1. CsLiSbCl6 (space group P312): r²SCAN+rVV10 modulus of the Sb atomic spin moment with SO coupling 0.19 Bohr magnetons
2. monoclinic C₄H₆N₄ (space group No. 15): r²SCAN+rVV10 shifted to the HSE06 gap refractive index extrapolated to infinite wavelength 1.83, electronic part of the relative permittivity (εel) 3.36, real refractive index (589 nm) 1.90, zero-frequency electronic birefringence Δn(0) 0.529, birefringence at 589 nm 0.599, νd 15
3. rhombohedral AlV₆N₇ (space group No. 166): DFT-r2SCAN bulk modulus B 341 GPa
4. orthorhombic Ru₂PtAl₃ (space group No. 65), neutral missing Ru atom, simulation box of 24 atoms: vdW-DF2 N(E) within ~0.4 eV of EF 0.300 states/eV per atom
5. hexagonal Ti₆MnSe₂ (space group No. 189): DFT-r2SCAN elastic constant C11 228 GPa, elastic constant C12 105 GPa, elastic constant C13 83.6 GPa, elastic constant C33 173 GPa, elastic constant C44 85.4 GPa
6. monoclinic Ca₂NpMoO₆ (space group No. 14): r²SCAN+U CBM effective mass 12.00 m₀
7. rhombohedral BiMgCo₃O₈ (space group No. 166): DFT-HSE06 calculated Eg^dir 1.58 eV, calculated band gap with SOC 1.07 eV, calculated minimum direct band gap with spin-orbit coupling 1.59 eV
8. monoclinic Mg₄Cu₂In₃ (space group No. 12): DFT-r2SCAN EFG tensor eigenvalue Vzz for Cu -0.93 ×10²¹ V/m², EFG asymmetry parameter η at the Cu site 0.63, magnitude of CQ(Cu) 4.94 MHz, highest zero-field quadrupole resonance frequency of the Cu nuclei 2.63 MHz
9. tetragonal Sc₃CrRu₄ (space group No. 123): DFT-r2SCAN N(EF) 0.65 per eV per atom
10. BaTeS3 (space group Pnma), Te vacancy: r²SCAN+rVV10 with HSE06 band edges charge-state transition level (2−/4−) referenced to the VBM 2.12 eV, charge-state transition level (2−/4−) under the CBM 0.56 eV
11. tetragonal TiSn₂O₄ (space group No. 135): DFT-r2SCAN Fröhlich polaron constant α of conduction electrons 3.00, electron-polaron binding energy Eb 155 meV, electron polaron mass 3.1 m₀, hole Fröhlich parameter αh 2.40, Eb (hole polaron) 124 meV, polaron-renormalized hole effective mass 1.6 m₀
12. NaNbO₃/Ba₀.₅Ca₀.₅Sn₀.₇₅Ti₀.₂₅O₃ interface on a (001) SrTiO₃ substrate: a dielectric-dependent hybrid + SOC valence band offset ΔEv (positive if lower in Ba₀.₅Ca₀.₅Sn₀.₇₅Ti₀.₂₅O₃) 0.376 eV, calculated Eg(NaNbO₃) 3.48 eV, calculated Eg(Ba₀.₅Ca₀.₅Sn₀.₇₅Ti₀.₂₅O₃) 5.26 eV
13. VS (space group Pnma): PBEsol+DMFT largest persistent d-electron local moment in the paramagnet 0.438 Bohr magnetons, maximum equal-time d-shell moment 1.905 Bohr magnetons, quasiparticle mass renormalisation 1.540
14. cubic InTe (space group No. 221), P = 3 GPa: SCAN N(E) within ~0.2 eV of EF 0.594 states/eV per atom, mean Fermi speed 8.133 10⁵ m/s
15. Tl2TeS3 (space group Pnma): r²SCAN+rVV10 bulk modulus B 24 GPa
16. hexagonal LiCaSn(112̄0) slab (space group No. 187), 4.9 Å thick film: mBEEF work function Φ 3.12 eV
17. cubic K₂LiEuCl₆ (space group No. 225): r²SCAN+rVV10 EFG asymmetry parameter η at the Cl site 0.25, magnitude of CQ(Cl) 6.39 MHz, highest zero-field quadrupole resonance frequency of the Cl nuclei 3.23 MHz
18. Hf2SeS3 (space group P-3m1), at 300 K: r²SCAN+rVV10 median MFP of heat-carrying phonons 94 nm, median group velocity of heat-carrying phonons 2.6 km/s, median relaxation time τ of the heat carriers 48 ps
19. NaBa3Ir2O9 (space group P63/mmc): DFT-r2SCAN hull distance 0.0 meV/atom, cohesive energy 5.10 eV per atom, density 7.37 g/cm^3, formation energy with SOC -1.976 eV per atom
20. trigonal Cs₃PbGe₂Br₉ (space group No. 164): r²SCAN shifted to the HSE06 gap + SOC calculated blueshift of the absorption onset from the bandgap 0.31 eV, direct optical absorption onset E_onset at 10 μm⁻¹ 1.95 eV, coefficient of direct absorption for 589 nm light 12 per μm, limiting efficiency of a 0.5-micrometre-thick solar cell based on the direct absorption spectrum 19.4 %
21. monoclinic Rb₂NpCl₈ (space group No. 12): r²SCAN+U magnetization 0.074 T
22. Ti2Co2SnTe (space group I-42d): r²SCAN+rVV10 bulk modulus B 153 GPa
23. orthorhombic BaTiO₃ (space group No. 20), Ti self-interstitial: r²SCAN with HSE06 band edges number of unpaired spins in charge state +4 0.00, number of unpaired spins in charge state +3 1, number of unpaired spins in charge state +2 0.00
24. tetragonal NdGa₆ (space group No. 125): DFT-r2SCAN Nd 5d contribution to N(EF) in states per eV per Nd atom 0.25, Ga 4s contribution to N(EF) in states per eV per Ga atom 0.025, Ga 4p contribution to N(EF) in states per eV per Ga atom 0.070